Simulation summary

r2SCAN predicts that Cu₃Nb₄O₁₁ (R3̄c) (remark: the magnetic order is undecided) has a magnetic moment of 0.93 μB/formula unit.
r²SCAN+rVV10 gives AgCl₆Cs₂La (Fm3̄m) a magnetic moment of 0.00 μB/formula unit.
PBE+U gives AlFeLa₂O₆ (Fm3̄m) (remark: another spin order may be lower) a magnetic moment of 5.0 μB/formula unit.
r2SCAN predicts that MnCo10B3 (Fm-3m) has a magnetic moment of 17.42 μB/formula unit.
r²SCAN+U predicts that CaMn₈O₁₆ (Pc) (remark: the magnetic order is undecided) has a magnetic moment of 0.00 μB/formula unit.
r²SCAN+rVV10 predicts that BeCa₂N₄Re (I4̄) has a magnetic moment of 0.00 μB/formula unit.
r²SCAN+rVV10 gives Ba₄OP₂ (Cmce) a magnetic moment of 0.00 μB/formula unit.
r2SCAN predicts that Al₂B₁₂Mo₃ (Cmmm) has a magnetic moment of 0.00 μB/formula unit.
rev-vdW-DF2 predicts that CrNbSe₄ (Pmn2₁) (remark: another spin order may be lower) has a magnetic moment of 2.49 μB/formula unit.
r2SCAN gives Al₂MgNi₄Sn (P4/mmm) a magnetic moment of 0.00 μB/formula unit.
r2SCAN gives I₃Pu (P6₃/m) (remark: another spin order may be lower) a magnetic moment of 5.0 μB/formula unit.
r²SCAN+rVV10 predicts that CGe₃Hf₃Nb₂ (P6₃/mcm) has a magnetic moment of 0.00 μB/formula unit.
r²SCAN+U predicts that Li2Mo3F12 (P21/c) has a magnetic moment of 0.00 μB/formula unit.
r2SCAN gives NiPt₃Ta₂ (Pmmm) a magnetic moment of 0.00 μB/formula unit.
r²SCAN+rVV10 predicts that Zn4GeTe5 (P3m1) has a magnetic moment of 0.00 μB/formula unit.
AM05 gives CMnN₂ (P6̄m2) a magnetic moment of 0.00 μB/formula unit.
PBEsol predicts that TiAs (P63/mmc) has a magnetic moment of 0.28 μB/formula unit.
HSE06+D3 gives HfSSe₂ (P2₁/m) a magnetic moment of 0.00 μB/formula unit.
r2SCAN predicts that Co₁₄Ni₃Th₂ (R3̄m) has a magnetic moment of 23.30 μB/formula unit.
r2SCAN predicts that BaCuO₂ (Cmcm) has a magnetic moment of 0.00 μB/formula unit.
r²SCAN+U gives Fe₂₂Ni₇O₄₀ (P2) a magnetic moment of 0.00 μB/formula unit.
r2SCAN predicts that Ni2AgPt4 (Imm2) (remark: another spin order may be lower) has a magnetic moment of 3.04 μB/formula unit.
r²SCAN+rVV10 gives C₆H₂₄B₂CrN₂ (C2/c) a magnetic moment of 0.00 μB/formula unit.
PBEsol gives Co₅H₂Ru₁₃ (P3m1) (remark: the magnetic order is undecided) a magnetic moment of 7.12 μB/formula unit.